We ran r2SCAN meta-GGA on YScN2 (R-3m) and found that its electron Fröhlich parameter αe is 0.601, its electron-polaron binding energy Eb is 44 meV, its electron polaron mass is 0.26 m_e, its hole Fröhlich parameter αh is 0.820, its hole-polaron binding energy Eb is 61 meV and its polaron-renormalised hole mass is 0.56 m_e. We ran r²SCAN shifted to the HSE06 gap with spin–orbit coupling on Cs₂PbCu₂Cl₆ (C2/m) and found that its direct optical absorption onset E_onset at 1 μm⁻¹ is 3.21 eV, its theoretical excess of the optical onset over the energy gap is 0.24 eV, its direct optical absorption onset E_onset at 10 μm⁻¹ is 3.44 eV, its linear absorption coefficient (direct transitions, 589 nm) is 0.00 per μm and its ideal solar cell efficiency for a 0.5 μm thick absorber with direct absorption only is 2.6 %. When OsO₃F₂ (P2₁/c) (300 K) is calculated with r²SCAN+rVV10, the phonon thermal conductivity along the a axis is 0.78 W/(m K), the κL along b is 1.8 W/(m K) and the κ_lat (c axis) is 0.85 W/(m K). When PrAsTe (Pnma) is calculated with r²SCAN+rVV10, the me* (DOS) is 0.31 m_e, the conduction-band effective DOS at 300 K is 4.4e+18 per cm³, the energy difference between the first and second conduction bands is 0.00 eV, the effective hole mass is 0.37 m_e, the hole density-of-states effective mass is 1.1 m_e and the effective density of states in the valence band at 300 K is 2.9e+19 per cm³.